Calculated properties

Cr3Si-type V3Ni by SevenNet-0 (machine-learned potential) → unit cell volume 102.5 Å³, number of formula units Z 2
TiNi6Al (space group P4/mmm, #123) by PET-OMat-S (machine-learned potential) → unit cell volume (Z = 1) 91.42 Å³
In2Sn3S3Te3 (space group R3m, #160) by r2SCAN+rVV10 → unit cell volume (hexagonal axes, 33 atoms) 915.6 Å³
Nb12Mo3W (space group I4/mmm, #139) by SevenNet-l3i5 (machine-learned potential) → unit cell volume 568.7 Å³, number of formula units Z 2
AuSn8Sb (space group C222, #21) by SevenNet-l3i5 (machine-learned potential) → unit cell volume (20 atoms) 563.6 Å³
CsCl-type PrZn by r²SCAN → unit cell volume (2 atoms) 50.64 Å³
Ga2Al2P3As (space group P3m1, #156) by PET-OMat-S (machine-learned potential) → unit cell volume 172.3 Å³, number of formula units Z 1, volume per atom 21.53 Å³
B3P2Sb (space group Imm2, #44) by PET-OMat-S (machine-learned potential) → unit cell volume 163.7 Å³, number of atoms in the cell 12